DFT results

When Mg₂CdZnTe₄ (space group No. 156) is calculated with DFT-PBEsol, the lowest zone-center optical phonon frequency (negative if imaginary) is 24.84 1/cm. When LiCdP (space group No. 216) (at the lattice parameters of LiZnP) is calculated with PET-OMat-S+D3(BJ) (machine-learned potential), the lowest zone-center optical phonon frequency (negative if imaginary) is 300.3 1/cm. When matlockite-type PbFI is calculated with PET-OMAD-S (machine-learned potential), the lowest zone-center optical phonon frequency (negative if imaginary) is 38.19 1/cm. When HfTi2N3 (space group I4/mmm) is calculated with DFT-PBEsol, the lowest zone-center optical phonon frequency (negative if imaginary) is 162.2 1/cm, the ρ_ab (phonon-limited, 300 K) is 19.61 uOhm cm, the phonon-limited resistivity along the c axis at 300 K is 44.55 uOhm cm, the λ_e-ph is 0.760 and the mean free path of electrons at 300 K is 3.625 nm. We ran DFT-PBEsol on rocksalt hafnium(IV) carbide (space group No. 225) (ε_[001] = -1.5%, uniaxial) and found that its lowest zone-center optical phonon frequency (negative if imaginary) is 440.9 1/cm, its ρ_ab (phonon-limited, 300 K) is 13.09 uOhm cm, its phonon-limited resistivity along the c axis at 300 K is 12.47 uOhm cm, its λ_e-ph is 0.171 and its mean free path of electrons at 300 K is 25.00 nm. Measurements on unstrained HfC (Fm-3m) find a resistivity of 40 μΩ cm (ceramic). Measurements on unstrained HfC (cubic, Fm-3m) find a resistivity of 40 μΩ cm (293 K). We ran GFN1-xTB (tight binding) on 2H-carborundum (pressurized to 1.5 GPa) and found that its lowest zone-center optical phonon frequency (negative if imaginary) is 232.3 1/cm. When RuIr (space group No. 123) is calculated with DFT-PBE, the lowest zone-center optical phonon frequency (negative if imaginary) is 141.8 1/cm. We ran DFT-r2SCAN on TaNbC₂ (space group No. 187) and found that its lowest zone-center optical phonon frequency (negative if imaginary) is 105.6 1/cm.